Ca2FeO2F2 (I4/mmm) by PET-OMat-S (machine-learned potential) -> frequency of the lowest Γ-point optical mode (negative values denote imaginary frequencies) 134.0 cm^-1
Ga2AlBP4 (P-42m), in the unit cell of Ga2AlBAs4 by DFT (LDA) -> frequency of the lowest Γ-point optical mode (negative values denote imaginary frequencies) 114.0 cm^-1
Zr6CO2 (P-31m) by DFT-PBEsol -> frequency of the lowest Γ-point optical mode (negative values denote imaginary frequencies) 108.0 cm^-1
In3Al2As5 (R3m), at a pressure of 3 GPa by SevenNet-l3i5+D3(BJ) (machine-learned potential) -> frequency of the lowest Γ-point optical mode (negative values denote imaginary frequencies) 28.61 cm^-1
Li2B2ZrO6 (R-3m) by MACE-MPA-0 (machine-learned potential) -> frequency of the lowest Γ-point optical mode (negative values denote imaginary frequencies) -162.7 cm^-1
SrRhSn (P4/nmm) by DFT-PBEsol -> frequency of the lowest Γ-point optical mode (negative values denote imaginary frequencies) 79.53 cm^-1
InAlSe2 (I-42d) by DFT-PBEsol -> frequency of the lowest Γ-point optical mode (negative values denote imaginary frequencies) 38.66 cm^-1, orientationally averaged electronic relative permittivity εr,∞ 10.00, directionally averaged long-wavelength refractive index 3.163
TbZnSn2 (P4/nmm) by SevenNet-0 (machine-learned potential) -> frequency of the lowest Γ-point optical mode (negative values denote imaginary frequencies) 26.60 cm^-1
SRO (I4/mcm), +1% uniaxial strain parallel to [001] by DFT-PBEsol -> frequency of the lowest Γ-point optical mode (negative values denote imaginary frequencies) -61.66 cm^-1
RhIn2 (Fm-3m) by DFT-PBEsol -> frequency of the lowest Γ-point optical mode (negative values denote imaginary frequencies) 144.2 cm^-1, EPC constant λ 0.332, electronic mean free path ℓ at room temperature 12.65 nm
Mo5RuPtAl (Pmm2) by DFT-PBEsol -> frequency of the lowest Γ-point optical mode (negative values denote imaginary frequencies) 118.2 cm^-1, EPC constant λ 0.737, electronic mean free path ℓ at room temperature 2.605 nm
CsSrP (P4/nmm) by DFT-r2SCAN -> frequency of the lowest Γ-point optical mode (negative values denote imaginary frequencies) 33.40 cm^-1